| Formula | Space group | Functional | Result |
|---|---|---|---|
| Ba₂BiGe₃Mg₄ | P-4m2, no. 115 | DFT-r2SCAN | E_hull 75 meV/atom; cohesive energy Ec 3.03 eV/atom; Fermi-level density of states 0.15 per eV per atom; unrenormalised electronic heat capacity coefficient 3.6 mJ/(mol K²); crystallographic density Dx 5.03 g/cm^3; formation energy with SOC -0.545 eV/atom |
| MgPt₆Zn₅ | Immm, no. 71 | DFT-r2SCAN | E_hull 0.0 meV/atom; cohesive energy Ec 4.28 eV/atom; Fermi-level density of states 0.22 per eV per atom; unrenormalised electronic heat capacity coefficient 6.2 mJ/(mol K²); crystallographic density Dx 14.69 g/cm^3; formation energy with SOC -0.650 eV/atom |
| Pd₄SrZn₈ | I4/mmm, no. 139 | DFT-r2SCAN | E_hull 52 meV/atom; cohesive energy Ec 2.73 eV/atom; Fermi-level density of states 0.39 per eV per atom; unrenormalised electronic heat capacity coefficient 12.1 mJ/(mol K²); crystallographic density Dx 8.17 g/cm^3 |
| Sr2Ag4ZnIn3 | P-4m2 | DFT-r2SCAN | E_hull 68 meV/atom; cohesive energy Ec 2.66 eV/atom; Fermi-level density of states 0.56 per eV per atom; unrenormalised electronic heat capacity coefficient 13.1 mJ/(mol K²); crystallographic density Dx 6.85 g/cm^3 |